DFT results

[r²SCAN+D3(BJ)] Rb2Na4Ag2SO3 (space group Pm) (remark: doubtful: it includes the strain energy of another functional's geometry): RbNa₂AgO₂–RbNa₂AgS₂ mixing energy (Pnnm endmembers as reference) = 19.43 meV atom⁻¹